Computed values

* Mg2Al5 (C2/c, no. 15): DFT-r2SCAN maximum ρλ over the transport axes 9.89 ×10⁻¹⁶ Ω m²
* LaCo2Ge2 (P4/nmm, no. 129): DFT-r2SCAN maximum ρλ over the transport axes 32.5 ×10⁻¹⁶ Ω m²
* Sc3SeS2 (Immm, no. 71): DFT-r2SCAN maximum ρλ over the transport axes 19.8 ×10⁻¹⁶ Ω m²
* GdAg2 (I4/mmm, no. 139): DFT-r2SCAN maximum ρλ over the transport axes 22.5 ×10⁻¹⁶ Ω m²
* Ni5Pt (P-62m, no. 189): DFT-r2SCAN maximum ρλ over the transport axes 7.34 ×10⁻¹⁶ Ω m², spin polarisation of the current 43 %
* PtCu2 (I41/amd): DFT-r2SCAN maximum ρλ over the transport axes 16.3 ×10⁻¹⁶ Ω m²
* HfRh2Au (P4/mmm, no. 123): DFT-r2SCAN maximum ρλ over the transport axes 16.5 ×10⁻¹⁶ Ω m², spin polarisation of the current -24 %
* TaMo2B2 (P4/mbm): DFT-r2SCAN maximum ρλ over the transport axes 10.7 ×10⁻¹⁶ Ω m²
* Rh2PdAl8 (P-1, no. 2): DFT-r2SCAN maximum ρλ over the transport axes 23.2 ×10⁻¹⁶ Ω m²
* Bi2SbAs (R-3m, no. 166): r²SCAN+rVV10 maximum ρλ over the transport axes 73.6 ×10⁻¹⁶ Ω m²
* Sc2NiIrGa4 (Amm2): DFT-r2SCAN maximum ρλ over the transport axes 19.2 ×10⁻¹⁶ Ω m²
* SrCuAu4Ga2 (R-3m, no. 166): DFT-r2SCAN maximum ρλ over the transport axes 41.9 ×10⁻¹⁶ Ω m²
* Sc5GaSb2 (I4/mcm): DFT-r2SCAN maximum ρλ over the transport axes 52.8 ×10⁻¹⁶ Ω m², spin polarisation of the current 3 %
* SrTiPt2Al (I-4m2, no. 119): DFT-r2SCAN maximum ρλ over the transport axes 32.4 ×10⁻¹⁶ Ω m²
* SrYCuSi3 (Fmmm, no. 69): DFT-r2SCAN maximum ρλ over the transport axes 40.5 ×10⁻¹⁶ Ω m²
* Ba3NiRuIrO9 (P-3m1): r²SCAN+U maximum ρλ over the transport axes 751 ×10⁻¹⁶ Ω m², spin polarisation of the current 100 %